First-principles data

CoCl2 [Cmce] was studied in DFT (PBE), where its volume of the conventional unit cell equals 293.4 Å³ and its number of atoms in the cell equals 12.
Within DFT (PBEsol), Lu3PbC [Pm-3m, no. 221] is found to have a volume of the conventional unit cell (5 atoms) of 105.1 Å³.
KNaAl2Te4 [I422, no. 97] was studied in rev-vdW-DF2, where its volume of the conventional unit cell (16 atoms) equals 484.8 Å³ and its volume per atom equals 30.30 Å³.
Within RPBE, NiCu2 [Fm-3m, no. 225] is found to have a volume of the conventional unit cell (Z = 4) of 172.0 Å³ and a volume per atom of 14.34 Å³.
Mn5Al3 [I4/mcm, no. 140] was studied in DFT (PBEsol), where its volume of the conventional unit cell equals 403.2 Å³ and its number of formula units Z equals 4.
Sr2STe [R-3m, no. 166] was studied in LAK, where its volume of the conventional unit cell (hexagonal axes) equals 397.9 Å³ and its number of atoms in the cell equals 12.
Within DFT (PBE), CoPd4Ga2 [Pnma, no. 62] is found to have a volume of the conventional unit cell of 406.8 Å³ and a number of atoms in the cell of 28.
Within PET-MAD-S 1.6 (machine-learned potential), Ca3P2 [P-3m1, no. 164] is found to have a volume of the conventional unit cell of 132.3 Å³ and a number of formula units Z of 1.
Mg2Cd3HgTe6 [P3m1] was studied in DFT (PBEsol), where its volume of the conventional unit cell (12 atoms) equals 407.3 Å³ and its volume per atom equals 33.94 Å³.
Within PBEsol+D3(BJ), BaCaTe2 [R3m] is found to have a volume of the conventional unit cell (hexagonal axes, 12 atoms) of 413.5 Å³.
Within DFT (r2SCAN), Zr2Pd8Si [Immm, no. 71] is found to have a volume of the conventional unit cell of 352.0 Å³, a number of formula units Z of 2 and a volume per atom of 16.00 Å³.
Mg2HfSiO6 [R3, no. 146] was studied in DFT (PBE), where its volume of the conventional unit cell (hexagonal axes, 30 atoms) equals 306.8 Å³ and its volume per atom equals 10.23 Å³.
Mg2Pd3Sb [P-3m1, no. 164] was studied in DFT (r2SCAN), where its volume of the conventional unit cell equals 199.0 Å³ and its number of formula units Z equals 2.
Within DFT (r2SCAN), TaTiMo10 [P-1] is found to have a volume of the conventional unit cell (Z = 1) of 189.5 Å³.
Within DFT (PBEsol), BaIn2O4 [P21/m, no. 11] is found to have a volume of the conventional unit cell of 217.9 Å³, a number of atoms in the cell of 14 and a volume per atom of 15.57 Å³.
Within DFT (r2SCAN), Tm3B5O12 [Pmna, no. 53] is found to have a volume of the conventional unit cell (Z = 4) of 723.2 Å³.
Na4IrO4 [I4/m, no. 87] was studied in DFT (PBEsol), where its volume of the conventional unit cell equals 236.4 Å³ and its number of atoms in the cell equals 18.
Within DFT (LDA), Ca2InSn [P4/mmm, no. 123] is found to have a volume of the conventional unit cell of 102.9 Å³ and a number of atoms in the cell of 4.
Within PET-OMat-S (machine-learned potential), CuPt [P4/mmm, no. 123] is found to have a volume of the conventional unit cell of 27.63 Å³ and a number of atoms in the cell of 2.
Within DFT (LDA), AlBNP [P-6m2, no. 187] is found to have a volume of the conventional unit cell of 55.77 Å³ and a number of atoms in the cell of 4.
Pd3Cu3Sn2 [Pmm2, no. 25] was studied in MACE-MPA-0 (machine-learned potential), where its volume of the conventional unit cell (Z = 1) equals 124.4 Å³.
AgGeF3 [P21/c, no. 14] was studied in r2SCAN+rVV10, where its volume of the conventional unit cell equals 311.6 Å³, its number of atoms in the cell equals 20 and its volume per atom equals 15.58 Å³.
NiAg4Al5 [P4/mmm, no. 123] was studied in DFT (r2SCAN), where its volume of the conventional unit cell equals 154.4 Å³, its number of atoms in the cell equals 10 and its volume per atom equals 15.44 Å³.
Within DFT (r2SCAN), α-ThSi2-type YbSi2 is found to have a volume of the conventional unit cell (12 atoms) of 225.6 Å³.
Within r2SCAN+rVV10, Cs2CdCrCl6 [P4/mmm, no. 123] is found to have a volume of the conventional unit cell of 267.6 Å³, a number of formula units Z of 1 and a volume per atom of 26.76 Å³.
PbSiC2 [P63mc] was studied in SevenNet-l3i5 (machine-learned potential), where its volume of the conventional unit cell equals 112.3 Å³ and its number of atoms in the cell equals 8.
Within DFT (r2SCAN), Ag2SiS3 [Cmc21] is found to have a volume of the conventional unit cell (24 atoms) of 511.4 Å³ and a volume per atom of 21.31 Å³.
Within GFN1-xTB (tight binding), Bi4TeSe2 [C2/m, no. 12] is found to have a volume of the conventional unit cell (Z = 2) of 401.7 Å³ and a volume per atom of 28.69 Å³.
W3MoO12 [I4mm, no. 107] was studied in RPBE, where its volume of the conventional unit cell (32 atoms) equals 481.4 Å³.
Within r2SCAN+rVV10+SOC, Ge7C3 [Imm2, no. 44] is found to have a volume of the conventional unit cell of 313.8 Å³, a number of formula units Z of 2 and a volume per atom of 15.69 Å³.
Within MS0, CoCu2Al4 [Cmmm, no. 65] is found to have a volume of the conventional unit cell (Z = 2) of 188.0 Å³ and a volume per atom of 13.43 Å³.
Ca2VO4 [Fd-3m, no. 227] was studied in DFT (PBEsol), where its volume of the conventional unit cell equals 726.7 Å³ and its number of atoms in the cell equals 56.